DFT results

Crystal, Space group, Case, Method, Remark, Result, expt.
GaTeCl, Pnnm, electrons, HSE06+SOC, -, Seebeck coefficient S at T = 300 K and doping concentration 1e+18 cm⁻³ -564 μV/K; Seebeck coefficient S at T = 300 K and doping concentration 1e+19 cm⁻³ -367 μV/K; Seebeck coefficient S at T = 300 K and doping concentration 1e+20 cm⁻³ -182 μV/K; Seebeck coefficient S at T = 300 K and doping concentration 1e+21 cm⁻³ -51 μV/K, -
Ti3Ru2In3, P-62m, -, HSE06 hybrid DFT, -, density of states N(E) averaged over approximately E_F ± 0.2 eV 0.556 states/eV per atom, -
LaSnF7, P2_1/c, -, r2SCAN meta-GGA, -, electric field gradient V_zz at La -8.20 ×10²¹ V/m²; EFG asymmetry (La) 0.55; La quadrupolar coupling constant C_Q (absolute value) 40.8 MHz; highest pure quadrupole resonance frequency of lanthanum 8.48 MHz; electric field gradient V_zz at Sn -1.01 ×10²¹ V/m²; EFG asymmetry (Sn) 0.35, -
Ag3CuRh2O6, C2/m, -, r2SCAN meta-GGA, -, elastic modulus c11 219 GPa; elastic modulus c12 94.0 GPa; elastic modulus c13 118 GPa; elastic modulus c22 220 GPa; elastic modulus c23 118 GPa; elastic modulus c33 357 GPa, -
Ga2PSb, Cm, "(010) surface, 4.1 Å film", r2SCAN meta-GGA, -, valence band maximum below the vacuum level 5.35 eV, -
CuInSe2 (110) [I-42d]/AlInP2 (100) [P-4m2] [zincblende (110)] heterointerface, -, -, r2SCAN+rVV10 with HSE06 band edges, not checked against measurements, valence band offset E_v(CuInSe2) − E_v(AlInP2) 0.32 eV; conduction band offset E_c(CuInSe2) − E_c(AlInP2) -1.13 eV, -
NiIrTeO6, P-31c, at 300 K, r2SCAN+U, -, median mean free path of heat-carrying phonons 45 nm; median group velocity v_g of the heat carriers 2.9 km s⁻¹; κ-weighted median phonon relaxation time 14 ps, -
USb, Pm-3m, -, DFT (PBEsol), -, single-crystal elastic constant C12 75.62 GPa; single-crystal elastic constant C44 32.95 GPa; largest on-site spin moment 2.329 Bohr magnetons; Poisson's ratio (Voigt–Reuss–Hill average) 0.353; longitudinal acoustic velocity (polycrystalline average) 3.332 km s⁻¹; S-wave velocity of the polycrystalline material 1.588 km s⁻¹, USb (Fm-3m): ordered moment = 2.73 μB (for U)